At the r2SCAN+rVV10 level, monoclinic CdZnCl$_{4}$ [C2/m, No. 12] shows a hole mass (at 2° from c) of 1.4 m_e, a hole mass (along b) of 2.2 m_e and a hole mass (at 2° from the normal to the bc plane) of 5.4 m_e. According to r2SCAN+rVV10, LiAgPb2Br6 [R3] has a hole mass (in the ab plane) of 5.3 m_e and a hole mass (along c) of 3.6 m_e. At the r2SCAN+rVV10 level, monoclinic TlHgICl$_{2}$ [P2$_{1}$/m, No. 11] shows a hole mass (along b) of 1.4 m_e, a hole mass (at 11° from [101]) of 1.9 m_e and a hole mass (at 16° from [10−1]) of 6.2 m_e. At the r2SCAN+U level, Na2V3O7 [P-3] shows a hole mass (along c) of 34 m_e. At the r2SCAN+rVV10 level, SrH2Cl2 [C2/m] shows a hole mass (at 3° from [10−1]) of 3.2 m_e, a hole mass (along b) of 7.2 m_e and a hole mass (at 7° from [101]) of 7.6 m_e. According to r2SCAN+U, monoclinic LiVP$_{2}$O$_{7}$ [P2$_{1}$, No. 4] has a hole mass (at 3° from a) of 6.3 m_e, a hole mass (along b) of 14 m_e and a hole mass (at 3° from the normal to the ab plane) of 21 m_e. At the r2SCAN+rVV10 level, rhombohedral AgNbBr$_{6}$ [R$\bar{3}$, No. 148] shows a hole mass (in the ab plane) of 1.8 m_e and a hole mass (along c) of 2.4 m_e. According to r2SCAN, monoclinic LiAsSeS [Pm, No. 6] has a hole mass (at 2° from the normal to the bc plane) of 0.16 m_e, a hole mass (along b) of 0.29 m_e and a hole mass (at 2° from c) of 13 m_e. At the r2SCAN+rVV10 level, monoclinic Na$_{2}$AgPaSe$_{4}$ [P2/m, No. 10] shows a hole mass (at 10° from a) of 0.42 m_e, a hole mass (along b) of 1.0 m_e and a hole mass (at 10° from the normal to the ab plane) of 3.1 m_e. At the r2SCAN+rVV10 level, orthorhombic BaErCuSe$_{3}$ [Cmcm, No. 63] shows a hole mass (along a) of 0.37 m_e, a hole mass (along c) of 1.1 m_e and a hole mass (along b) of 1.4 m_e. At the r2SCAN level, orthorhombic CaZnOS [Cmc2$_{1}$, No. 36] shows a hole mass (along a) of 0.29 m_e, a hole mass (along b) of 1.5 m_e and a hole mass (along c) of 2.8 m_e. At the r2SCAN level, rhombohedral Ra$_{2}$La$_{2}$MgTi$_{3}$O$_{12}$ [R$\bar{3}$m, No. 166] shows a hole mass (in the ab plane) of 1.9 m_e and a hole mass (along c) of 2.8 m_e. At the r2SCAN level, monoclinic CaSnV$_{2}$O$_{8}$ [C2/m, No. 12] shows a hole mass (along b) of 1.1 m_e, a hole mass (at 13° from [10−1]) of 3.0 m_e and a hole mass (along [101]) of 6.6 m_e. According to r2SCAN+rVV10, AuN2Te [P-1] has a hole mass (at 4° from b) of 1.0 m_e and a hole mass (along a) of 1.3 m_e. At the r2SCAN+U level, triclinic NiCoO$_{3}$ [P$\bar{1}$, No. 2] shows a hole mass (at 24° from [111]) of 1.9 m_e, a hole mass (at 4° from [11−1]) of 3.8 m_e and a hole mass (at 22° from [011]) of 5.2 m_e. According to r2SCAN, trigonal CsRu(PO$_{4}$)$_{2}$ [P$\bar{3}$, No. 147] has a hole mass (in the ab plane) of 3.7 m_e.